Ba₂ScTaS₆ (R-3m); r²SCAN+SOC; magnitude of the valence-band spin splitting 0.00 meV; valence-band spin-splitting coefficient α 0.00 eV Å; conduction-band spin splitting 0.00 meV; CB spin-splitting coefficient α 0.00 eV Å
La12Cu5Al (Immm); r2SCAN; net magnetic moment μ 0.0 Bohr magnetons per atom